Within optB88-vdW, neutral B in an interstitial position (B_i) in Sc5Ir6Sn [C2/m, monoclinic] (24-atom supercell) is found to have an average DOS within approximately ±0.4 eV of the Fermi level of 0.376 states/eV per atom. Within r²SCAN+SOC, a neutral Sr self-interstitial (Sr_i) in SrLaSi4 [I-4m2, tetragonal] (30-atom supercell) is found to have an average DOS within approximately ±0.4 eV of the Fermi level of 0.348 states/eV per atom. MgMo2O4 [Fd-3m] (at 3 GPa) was studied in WC, where its average DOS within approximately ±0.4 eV of the Fermi level equals 0.469 states/eV per atom. Within GGA-PBEsol, HfZrTiN3 [P63mc, hexagonal] is found to have an average DOS within approximately ±0.4 eV of the Fermi level of 0.320 states/eV per atom, a G_VRH of 150.5 GPa, a Hill-averaged Young's modulus of 381.3 GPa, an elastic constant C11 of 520.1 GPa, an elastic constant C12 of 151.4 GPa and an elastic constant C13 of 133.2 GPa. Within GGA-PBEsol, SrPbHfNbO6 [P4/nmm, tetragonal] (cell parameters taken from BaPbHfNbO6) is found to have an average DOS within approximately ±0.4 eV of the Fermi level of 0.356 states/eV per atom. An In atom occupying a Si lattice site (In_Si) in Zr3GeSi [C2/m, monoclinic] (1/6 substitution) was studied in r²SCAN, where its average DOS within approximately ±0.4 eV of the Fermi level equals 0.702 states/eV per atom. Within HSE03, a W atom occupying a Mo lattice site (W_Mo) in MoCuAl4 [P4/mmm, tetragonal] (1/4 substitution) is found to have an average DOS within approximately ±0.4 eV of the Fermi level of 0.414 states/eV per atom. Within LDA, a Zn atom occupying an Al lattice site (Zn_Al) in ZrPt3Al2 [P63/mmc, hexagonal] (1/12 substitution) is found to have an average DOS within approximately ±0.4 eV of the Fermi level of 0.403 states/eV per atom. NbWRe2Te8 [Pmm2, orthorhombic] was studied in LDA, where its average DOS within approximately ±0.4 eV of the Fermi level equals 0.508 states/eV per atom. Li2CaAsP [Fmm2] (I4mm order) was studied in GGA-PBEsol (remark: doubtful: it relaxed to a cell whose proportions differ from the given one's by over 8%), where its average DOS within approximately ±0.4 eV of the Fermi level equals 0.200 states/eV per atom. Hf5ZrN5 [C2/m, monoclinic] was studied in r²SCAN, where its average DOS within approximately ±0.4 eV of the Fermi level equals 0.337 states/eV per atom. Within HSE06+D3(BJ), a Se atom occupying a S lattice site (Se_S) (site 2 of 6) in Hf5S6Te4 [P3m1, trigonal] (1/18 substitution) (remark: doubtful: the average over energy may be far from the value at the Fermi level itself, and can even change the other way) is found to have an average DOS within approximately ±0.4 eV of the Fermi level of 0.130 states/eV per atom. Within GGA-PBEsol, a neutral Ni antisite on the Ag site (Ni_Ag) in CoNi2AgAl4 [P4/mmm, tetragonal] (32-atom supercell) is found to have an average DOS within approximately ±0.4 eV of the Fermi level of 0.489 states/eV per atom, a spin polarization near E_F of -5.55 % and a largest on-site spin moment of 0.415 Bohr magnetons. V2Sn3S3Se7 [P3m1, trigonal] (cell parameters taken from V2Pt3S3Se7) was studied in v2-sregTM, where its average DOS within approximately ±0.4 eV of the Fermi level equals 0.413 states/eV per atom, its spin polarization near E_F equals 70.90 % and its largest on-site spin moment equals 1.452 Bohr magnetons. Cu3Ag6In2 [C2/m, monoclinic] (cell parameters taken from Au3Ag6In2) was studied in GGA-PBEsol, where its average DOS within approximately ±0.4 eV of the Fermi level equals 0.300 states/eV per atom. Hf2SnNbO8 [Cmm2, orthorhombic] was studied in LAK, where its average DOS within approximately ±0.4 eV of the Fermi level equals 0.238 states/eV per atom. Within LDA, Ca4Ir2PdPtN4 [Fmmm, orthorhombic] is found to have an average DOS within approximately ±0.4 eV of the Fermi level of 0.378 states/eV per atom. Within HSE, Rh2AlIn [Fm-3m] (1 + 1 superlattice) is found to have an average DOS within approximately ±0.4 eV of the Fermi level of 0.319 states/eV per atom. Within optB86b-vdW, NbW3S5Te3 [P3m1, trigonal] is found to have an average DOS within approximately ±0.4 eV of the Fermi level of 0.286 states/eV per atom. Within HSE, HfTiInAl [P4mm, tetragonal] is found to have an average DOS within approximately ±0.4 eV of the Fermi level of 0.549 states/eV per atom. NpNi2Si2 [I4/mmm] was studied in LDA, where its average DOS within approximately ±0.4 eV of the Fermi level equals 1.692 states/eV per atom and its largest on-site spin moment equals 3.115 Bohr magnetons. Within r²SCAN, CoHgF2 [R-3m, rhombohedral] (two-up, two-down spin sequence) is found to have an average DOS within approximately ±0.4 eV of the Fermi level of 0.341 states/eV per atom and a largest on-site spin moment of 2.566 Bohr magnetons. The neutral Cu vacancy (V_Cu) in Ca2Pt3Cu [R-3m, rhombohedral] (24-atom supercell) was studied in r²SCAN, where its average DOS within approximately ±0.4 eV of the Fermi level equals 0.475 states/eV per atom. Ti2V2GeSi [P4mm, tetragonal] was studied in r²SCAN+SOC, where its average DOS within approximately ±0.4 eV of the Fermi level equals 0.552 states/eV per atom.